r2SCAN+rVV10 run on Ag2HgSeI2 (Cmc21) finished: unit-cell volume (Z = 4) = 763.4 Å³
MACE-MPA-0 (machine-learned potential) run on Lu2Mn3NiSn4 (No. 21) finished: unit-cell volume (20 atoms) = 402.1 Å³
r²SCAN run on NaVMoO6 (No. 143) finished: unit-cell volume = 111.9 Å³, number of atoms in the cell = 9
LDA run on MnAl2 (No. 123) (remark: doubtful) finished: unit-cell volume = 45.09 Å³, number of formula units Z = 1
GGA-PBEsol run on HfTiGe2 (No. 38) finished: unit-cell volume = 135.2 Å³, number of formula units Z = 2, volume per atom = 16.89 Å³
PET-OMAD-S (machine-learned potential) run on A15 Ta3Sn finished: unit-cell volume = 145.0 Å³, number of atoms in the cell = 8
r²SCAN run on CsRb2AsF6 (No. 146) finished: unit-cell volume (hexagonal axes) = 618.6 Å³, number of atoms in the cell = 30
r²SCAN run on BaSr5 (C2/m) finished: unit-cell volume (Z = 2) = 694.8 Å³
r²SCAN run on Pd4Au3Ge (No. 139) finished: unit-cell volume (16 atoms) = 254.2 Å³
r²SCAN run on Na6Ge2O7 (No. 5) finished: unit-cell volume (Z = 2) = 406.5 Å³
LDA run on InAlPBi (R3m) finished: unit-cell volume (hexagonal axes, Z = 3) = 331.2 Å³
r2SCAN+D3(BJ) run on C2HgN2S2 (P21/c) finished: unit-cell volume (14 atoms) = 268.1 Å³, volume per atom = 19.15 Å³
HISS run on W2IrNi (No. 25) finished: unit-cell volume (Z = 1) = 55.29 Å³
SevenNet-l3i5 (machine-learned potential) run on Pb2CdSnSe4 (No. 166) finished: unit-cell volume (hexagonal axes) = 666.5 Å³, number of atoms in the cell = 24
GGA-PBEsol run on VNi2Pb (P21/m) finished: unit-cell volume (Z = 2) = 117.0 Å³
GGA-PBEsol run on TiPt2Al (No. 99) finished: unit-cell volume (4 atoms) = 61.73 Å³